Computed values

Compound & Space group & Theory & Result \\
\hline
triclinic Sn2P2O7 & - & DFT (r2SCAN) & O 2p orbital occupancy per atom 5.0; oxygen 2p band centre (filled states only, valence band top at zero) -3.95 eV \\
Ca4IrPd & C2/c & DFT (r2SCAN) & Ir 5d orbital occupancy per atom 8.8; centroid of the occupied Ir 5d PDOS (EF = 0) -1.96 eV; Pd 4d orbital occupancy per atom 9.7; centroid of the occupied Pd 4d PDOS (EF = 0) -2.79 eV \\
La6Al2N & Fm-3m & DFT (r2SCAN) & La 5d orbital occupancy per atom 2.1; centroid of the occupied La 5d PDOS (EF = 0) -1.55 eV; La 4f orbital occupancy per atom 0.1; centroid of the occupied La 4f PDOS (EF = 0) -1.56 eV; Al 3p orbital occupancy per atom 2.1; centroid of the occupied Al 3p PDOS (EF = 0) -1.27 eV \\
Y6NiTe2 & P-62m & r2SCAN+rVV10 & Y 4d orbital occupancy per atom 2.2; centroid of the occupied Y 4d PDOS (EF = 0) -1.64 eV; Ni 3d orbital occupancy per atom 8.8; centroid of the occupied Ni 3d PDOS (EF = 0) -2.06 eV; Te 5s orbital occupancy per atom 1.6; centroid of the occupied Te 5s PDOS (EF = 0) -12.59 eV \\
Hf6P2S & C2/m & DFT (r2SCAN) & Hf 5d orbital occupancy per atom 3.2; centroid of the occupied Hf 5d PDOS (EF = 0) -2.32 eV; P 3p orbital occupancy per atom 3.7; centroid of the occupied P 3p PDOS (EF = 0) -4.40 eV; S 3p orbital occupancy per atom 4.3; centroid of the occupied S 3p PDOS (EF = 0) -6.42 eV \\
RbLi2YBr6 & R3 & r2SCAN+rVV10 & Rb 4p orbital occupancy per atom 6.0; rubidium 4p band centre (filled states only, valence band top at zero) -8.87 eV; Y 4d orbital occupancy per atom 1.6; Br 4p orbital occupancy per atom 5.6; bromine 4p band centre (filled states only, valence band top at zero) -1.19 eV \\
Sc2MoRu5B2 & P4/mbm & DFT (r2SCAN) & B 2p orbital occupancy per atom 2.4; centroid of the occupied B 2p PDOS (EF = 0) -3.97 eV \\
Ce2CoIn8 & P4/mmm & DFT (r2SCAN) & Ce 5d orbital occupancy per atom 2.6; centroid of the occupied Ce 5d PDOS (EF = 0) -2.26 eV; Ce 4f orbital occupancy per atom 1.1; centroid of the occupied Ce 4f PDOS (EF = 0) -0.41 eV; Co 3d orbital occupancy per atom 7.9; centroid of the occupied Co 3d PDOS (EF = 0) -1.52 eV \\
Ba2ZnGeO & P21/m & r2SCAN+rVV10 & Ge 4p orbital occupancy per atom 4.2; germanium 4p band centre (filled states only, valence band top at zero) -1.24 eV; O 2p orbital occupancy per atom 5.3; oxygen 2p band centre (filled states only, valence band top at zero) -3.79 eV \\
chalcopyrite LiAlTe2 & - & r2SCAN+rVV10 & Al 3p orbital occupancy per atom 1.8; Te 5s orbital occupancy per atom 1.7; tellurium 5s band centre (filled states only, valence band top at zero) -10.41 eV; Te 5p orbital occupancy per atom 4.7; tellurium 5p band centre (filled states only, valence band top at zero) -1.70 eV \\
La11Pd4Al9 & Cmmm & DFT (r2SCAN) & La 5d orbital occupancy per atom 2.2; centroid of the occupied La 5d PDOS (EF = 0) -1.99 eV; La 4f orbital occupancy per atom 0.2; centroid of the occupied La 4f PDOS (EF = 0) -1.39 eV; Pd 4d orbital occupancy per atom 9.2; centroid of the occupied Pd 4d PDOS (EF = 0) -3.56 eV \\
Nb4ZnGa & P4/mcc & DFT (r2SCAN) & Nb 4d orbital occupancy per atom 4.3; centroid of the occupied Nb 4d PDOS (EF = 0) -1.80 eV; Zn 3d orbital occupancy per atom 9.9; centroid of the occupied Zn 3d PDOS (EF = 0) -7.25 eV; Ga 4s orbital occupancy per atom 1.0; centroid of the occupied Ga 4s PDOS (EF = 0) -7.07 eV \\
SrAu10Al2 & Fmmm & DFT (r2SCAN) & Au 5d orbital occupancy per atom 9.7; centroid of the occupied Au 5d PDOS (EF = 0) -4.73 eV; Al 3p orbital occupancy per atom 2.6; centroid of the occupied Al 3p PDOS (EF = 0) -4.67 eV \\
Y2FeGa8 & P4/mmm & DFT (r2SCAN) & Y 4d orbital occupancy per atom 2.5; centroid of the occupied Y 4d PDOS (EF = 0) -2.80 eV; Fe 3d orbital occupancy per atom 6.9; centroid of the occupied Fe 3d PDOS (EF = 0) -2.34 eV; Ga 4s orbital occupancy per atom 1.1; centroid of the occupied Ga 4s PDOS (EF = 0) -6.37 eV \\
HfAs8O18 & C2/c & DFT (r2SCAN) & O 2p orbital occupancy per atom 4.9; oxygen 2p band centre (filled states only, valence band top at zero) -3.04 eV \\
NiRuAs & F-43m & DFT (r2SCAN) & As 4p orbital occupancy per atom 3.5; centroid of the occupied As 4p PDOS (EF = 0) -5.34 eV \\
ZrTi5 & Cmmm & DFT (r2SCAN) & Zr 4d orbital occupancy per atom 3.4; centroid of the occupied Zr 4d PDOS (EF = 0) -1.44 eV; Ti 3d orbital occupancy per atom 2.9; centroid of the occupied Ti 3d PDOS (EF = 0) -1.20 eV \\
LaI2 & I4/mmm & r2SCAN+rVV10 & La 5d orbital occupancy per atom 2.2; La 4f orbital occupancy per atom 0.2; centroid of the occupied La 4f PDOS (EF = 0) -3.03 eV; I 5p orbital occupancy per atom 5.2; centroid of the occupied I 5p PDOS (EF = 0) -4.30 eV \\
YFePoO6 & P-31c & r2SCAN+U & Y 4d orbital occupancy per atom 1.0; yttrium 4d band centre (filled states only, valence band top at zero) -2.85 eV; Fe 3d orbital occupancy per atom 5.6; iron 3d band centre (filled states only, valence band top at zero) -5.50 eV; Po 6p orbital occupancy per atom 1.3; polonium 6p band centre (filled states only, valence band top at zero) -4.78 eV \\
FeCH3PO3·H2O & P21 & r2SCAN+rVV10 & Fe 3d orbital occupancy per atom 6.2; iron 3d band centre (filled states only, valence band top at zero) -3.03 eV; H 1s orbital occupancy per atom 0.5; hydrogen 1s band centre (filled states only, valence band top at zero) -8.11 eV; C 2p orbital occupancy per atom 3.6; carbon 2p band centre (filled states only, valence band top at zero) -7.15 eV \\
Y2PtCu & Pmc21 & DFT (r2SCAN) & Y 4d orbital occupancy per atom 2.1; centroid of the occupied Y 4d PDOS (EF = 0) -2.30 eV; Pt 5d orbital occupancy per atom 9.0; centroid of the occupied Pt 5d PDOS (EF = 0) -3.64 eV; Cu 3d orbital occupancy per atom 9.7; centroid of the occupied Cu 3d PDOS (EF = 0) -3.24 eV \\
TaNb2VN & P4/mmm & DFT (r2SCAN) & N 2p orbital occupancy per atom 4.0; centroid of the occupied N 2p PDOS (EF = 0) -5.90 eV \\
YCuGe2 & P21/m & DFT (r2SCAN) & Y 4d orbital occupancy per atom 2.2; centroid of the occupied Y 4d PDOS (EF = 0) -3.17 eV; Cu 3d orbital occupancy per atom 9.7; centroid of the occupied Cu 3d PDOS (EF = 0) -3.88 eV; Ge 4s orbital occupancy per atom 1.4; centroid of the occupied Ge 4s PDOS (EF = 0) -9.54 eV \\
MnAgAuGa & P-4m2 & DFT (r2SCAN) & Ga 4s orbital occupancy per atom 1.4; centroid of the occupied Ga 4s PDOS (EF = 0) -7.00 eV; Ga 4p orbital occupancy per atom 2.9; centroid of the occupied Ga 4p PDOS (EF = 0) -3.72 eV \\